Computed values

compound	space group	theory	mean linear thermal expansion coefficient at 300 K (full QHA, PBEsol) [×10⁻⁶ K⁻¹]	PBEsol percentage of the other modes' thermal expansion cancelled at 300 K by phonons that stiffen on expansion [%]
Pd3Pb2S2	I213	DFT (PBEsol)	17.3	0.0